DFT results

[r²SCAN] CaAlIO6 (space group P-31c): unit cell volume = 219.2 Å³, number of atoms in the cell = 18
[PBEsol] CHf₂N₂Nb (space group Immm): unit-cell volume (12 atoms) = 135.7 Å³